| compound | symmetry | method | result |
|---|---|---|---|
| monoclinic ordered Sn0.5Ge0.5Se2 | P2/m, No. 10 | DFT (LDA) | unit cell volume (6 atoms) 138.0 Å³; volume per atom 23.00 Å³ |
| hexagonal CaY6Ag | P-6m2, No. 187 | SevenNet-l3i5 (machine-learned potential) | unit cell volume (Z = 1) 251.4 Å³ |
| rhombohedral BeHg4S3Te2 | R3m, No. 160 | r2SCAN+rVV10 | unit cell volume (hexagonal axes, 30 atoms) 799.0 Å³; volume per atom 26.63 Å³ |
| tetragonal SnCdSSe | P4/mmm, No. 123 | r2SCAN+rVV10 | unit cell volume (4 atoms) 93.26 Å³ |
| monoclinic AuGaS2 | C2/m, No. 12 | DFT-PBE | unit cell volume 147.6 Å³; number of formula units Z 2 |
| cubic Hf3Si | Pm-3n, No. 223 | DFT (r2SCAN) | unit cell volume (Z = 2) 155.0 Å³; volume per atom 19.38 Å³ |
| trigonal SrGaSn | P3m1, No. 156 | DFT (LDA) | unit cell volume (Z = 1) 80.25 Å³ |
| B1 RbBr | - | DFT-PBE | unit cell volume 345.6 Å³; number of atoms in the cell 8 |
| monoclinic ordered SnSe0.5S0.5 | P21/m, No. 11 | r2SCAN+rVV10 | unit cell volume 206.3 Å³; number of atoms in the cell 8; volume per atom 25.79 Å³ |
| hexagonal LaPt3Al2 | P6/mmm, No. 191 | DFT-PBEsol | unit cell volume 107.1 Å³; number of formula units Z 1 |
| tetragonal W5NbRh2 | P-4m2, No. 115 | DFT (r2SCAN) | unit cell volume (8 atoms) 125.4 Å³; volume per atom 15.67 Å³ |
| tetragonal Ca4Bi2O | I4/mmm, No. 139 | HSEsol | unit cell volume 360.4 Å³; number of formula units Z 2 |